Computed values

## Hf3Sn in Pm-3n
WC results
unit cell volume: 169.1 Å³
number of formula units Z: 2

## TaNb5N6 in No. 25
PET-OMat-S (machine-learned potential) results
unit cell volume (Z = 1): 133.0 Å³

## Cr2MnSb3 in No. 164
PBEsol results
unit cell volume (Z = 2): 229.0 Å³

## Lu3Ni2Ge3 in Cmcm
r²SCAN results
unit cell volume (Z = 4): 568.6 Å³

## Hf2Cr3Mn in No. 166
PET-OMat-S (machine-learned potential) results
volume of the conventional unit cell (hexagonal axes): 263.2 Å³
number of atoms in the cell: 18

## Al6P5As in No. 115
r²SCAN results
unit cell volume: 251.1 Å³
number of atoms in the cell: 12

## NbP in No. 109
optB86b-vdW results
cell volume (8 atoms): 128.0 Å³

## Li2VWO6 in No. 1
r2SCAN+U results
volume of the unit cell (10 atoms): 98.80 Å³

## YZr3Ir2 in No. 26
r²SCAN results
unit cell volume (12 atoms): 256.6 Å³

## Ba2Zr2S5 in P4/mmm
LDA results
unit cell volume (Z = 1): 219.2 Å³

## rocksalt PbSe
PBEsol results
cell volume: 227.4 Å³
number of formula units Z: 4

## AgAlS2 in No. 156
r2SCAN-L results
cell volume: 73.35 Å³
number of atoms in the cell: 4

## Ta3Nb3C4N2 in No. 5
PET-OMat-S (machine-learned potential) results
unit-cell volume (24 atoms): 289.6 Å³
volume per atom: 12.07 Å³

## C5H13ClN2O2S in No. 11
r2SCAN+rVV10 results
cell volume V: 418.1 Å³
number of atoms in the cell: 48
volume per atom: 8.710 Å³

## AlTi4N3 in No. 194
LDA results
cell volume (Z = 2): 172.6 Å³

## Ca2RuN2 in No. 139
PBEsol results
unit-cell volume: 154.2 Å³
number of atoms in the cell: 10

## Mn3NiSi4 in No. 4
r²SCAN results
unit cell volume (Z = 2): 184.8 Å³

## scheelite-type HfSiO4 in No. 88
r²SCAN results
cell volume (Z = 4): 233.0 Å³

## Pb4SnSe2STe2 in No. 38
MACE-MPA-0 (machine-learned potential) results
cell volume V: 1257 Å³
number of formula units Z: 4

## Cu2ZnZrS4 in I-42m
r²SCAN results
unit cell volume: 317.8 Å³
number of formula units Z: 2

## SrCaTeSe in R3m
r2SCAN+rVV10 results
cell volume V (hexagonal axes, 36 atoms): 1125 Å³

## clinopyroxene MgGeO3 in C2/c
PET-MAD-S 1.6 (machine-learned potential) results
volume of the conventional unit cell (Z = 8): 434.3 Å³
volume per atom: 10.86 Å³

## P2-type NaCoO2
PET-OMAD-S (machine-learned potential) results
unit cell volume: 74.71 Å³
number of formula units Z: 2
volume per atom: 9.339 Å³

## K2CeGe2O6 in No. 12
r2SCAN+U results
unit cell volume: 362.6 Å³
number of atoms in the cell: 22

## ZnCoO3 in No. 15
HSE06 results
unit cell volume (Z = 8): 400.0 Å³

## Zn6TiO8 in No. 225
r²SCAN results
volume of the conventional unit cell (60 atoms): 619.5 Å³

## Ir5Si3 in No. 65
PET-OMat-S (machine-learned potential) results
cell volume: 219.6 Å³
number of formula units Z: 2
volume per atom: 13.72 Å³

## Cs2HgS2 in No. 12
r2SCAN+rVV10 results
unit-cell volume (Z = 2): 416.5 Å³
volume per atom: 41.65 Å³

## SrCu2S2 in No. 164
r²SCAN results
cell volume (5 atoms): 92.65 Å³
volume per atom: 18.53 Å³

## C10H12N2O8Se2 in No. 2
r2SCAN+D3(BJ) results
unit-cell volume: 366.3 Å³
number of atoms in the cell: 34

## Ti3MoRh2 in P4/mmm
PBEsol results
volume of the unit cell: 88.27 Å³
number of atoms in the cell: 6

## Mg5PdSn in No. 123
r2SCAN-L results
unit cell volume: 146.2 Å³
number of atoms in the cell: 7
volume per atom: 20.88 Å³